HfZrTa2W2 (Pmma) was studied in GGA-PBEsol, where its cell volume V (12 atoms) equals 224.8 Å³ and its volume per atom equals 18.73 Å³.

Within SevenNet-0 (machine-learned potential), AuSn2 (Fm-3m) is found to have a cell volume V (Z = 4) of 317.9 Å³ and a volume per atom of 26.49 Å³.

YZrSb (P4/nmm) was studied in r²SCAN, where its cell volume V equals 153.1 Å³ and its number of atoms in the cell equals 6.

Within r²SCAN, Ni₂Zn₃ (P4/m) is found to have a cell volume V (10 atoms) of 119.8 Å³ and a volume per atom of 11.98 Å³.

Sc₃N (R3̄c) was studied in GGA-PBEsol, where its cell volume V (hexagonal axes, 24 atoms) equals 419.2 Å³.

VPt₄S₃Se₇ (P3m1) was studied in rev-vdW-DF2, where its cell volume V (15 atoms) equals 299.7 Å³.

Within GGA-PBEsol, Sn₂C₅Si (P3m1) is found to have a cell volume V of 97.54 Å³, a number of formula units Z of 1 and a volume per atom of 12.19 Å³.

Within GGA-PBE, PbO (P4/nmm) is found to have a cell volume V (Z = 2) of 92.40 Å³.

Within Stillinger-Weber (force field), CdZn₄S₃Se₂ (Cm) is found to have a cell volume V of 439.7 Å³ and a number of formula units Z of 2.

Within GGA-PBEsol, Pt₃Pd₆TlCd₂ (C2/m) is found to have a cell volume V (Z = 2) of 378.8 Å³ and a volume per atom of 15.79 Å³.

Ni7Pd5 (C2/m) was studied in r²SCAN, where its cell volume V equals 303.6 Å³ and its number of formula units Z equals 2.

Within AM05, Zn₄Cd₂SnO₈ (I4/mmm) is found to have a cell volume V of 357.8 Å³ and a number of formula units Z of 2.

Within r2SCAN+rVV10, RbNi2Te2 (I4/mmm) is found to have a cell volume V (10 atoms) of 245.1 Å³ and a volume per atom of 24.51 Å³.

TiSnS₃ (Pnma) was studied in r2SCAN+rVV10, where its cell volume V (20 atoms) equals 429.4 Å³.

Within r²SCAN, Co₈NiCu₆ (P3̄m1) is found to have a cell volume V (15 atoms) of 165.3 Å³.

Na3NiAg2Sn3 (P-62m) was studied in r²SCAN, where its cell volume V (9 atoms) equals 195.4 Å³.

Within LDA, PbSnTe2 (Pmm2) is found to have a cell volume V (Z = 1) of 124.7 Å³.

Fe₃Pt₄In (Pmmm) was studied in GGA-PBEsol, where its cell volume V (8 atoms) equals 115.2 Å³.

PdPt₄Ni₃ (I4/mmm) was studied in BEEF-vdW, where its cell volume V (Z = 2) equals 227.7 Å³.

BaCaZn₂O₄ (P2₁/c) was studied in r²SCAN, where its cell volume V equals 448.3 Å³ and its number of formula units Z equals 4.

Hf₂NiAg (Fm3̄m) was studied in OFR2, where its cell volume V equals 276.4 Å³ and its number of atoms in the cell equals 16.

CaCoRuO6 (P312) was studied in r2SCAN+U, where its cell volume V equals 106.8 Å³ and its number of formula units Z equals 1.

Fr2Mn3S4 (Ibam) was studied in r2SCAN+rVV10, where its cell volume V equals 958.0 Å³ and its number of atoms in the cell equals 36.

Within LDA, Ti₄In₃ (P6/mmm) is found to have a cell volume V of 125.8 Å³ and a number of atoms in the cell of 7.

Within WC, IrPtCuAl (F-43m) is found to have a cell volume V of 214.8 Å³, a number of formula units Z of 4 and a volume per atom of 13.42 Å³.

Within GGA-PBEsol, In₂GaAl₂AsSb₄ (C2) is found to have a cell volume V of 1189 Å³, a number of formula units Z of 4 and a volume per atom of 29.72 Å³.

Within GGA-PBEsol, Ru₄Co (R3̄m) is found to have a cell volume V (hexagonal axes) of 192.9 Å³ and a number of atoms in the cell of 15.

Within GGA-PBEsol, Sc₃NbN₄ (Pm3̄m) is found to have a cell volume V of 86.40 Å³ and a number of atoms in the cell of 8.

TiRu₂Al₃ (P4/mmm) was studied in HSE06, where its cell volume V equals 84.95 Å³, its number of atoms in the cell equals 6 and its volume per atom equals 14.16 Å³.

Within BLYP, Ta₂Ag (P3̄m1) is found to have a cell volume V of 56.70 Å³ and a number of formula units Z of 1.

Sn₂S₃ (tin sesquisulfide) (R3̄) was studied in r2SCAN+rVV10, where its cell volume V (hexagonal axes, Z = 6) equals 750.3 Å³.

ordered Zr₀.₅Ti₀.₅O₂ (I4̄m2) was studied in rigid-ion Morse (force field), where its cell volume V (12 atoms) equals 155.0 Å³.